Computed values

Crystal & Space group & Theory & net magnetization [Bohr magnetons per atom] \\
\hline
monoclinic NbCaSi₂O₇ & No. 5 & DFT (r2SCAN) & 0.09 \\
orthorhombic Rh₃TaGe₃ & No. 62 & DFT (r2SCAN) & 0.00 \\
rhombohedral RhKF₆ & No. 148 & r2SCAN+D3(BJ)-ATM & 0.25 \\
orthorhombic Cr₂Zr & No. 63 & DFT (r2SCAN) & 0.03 \\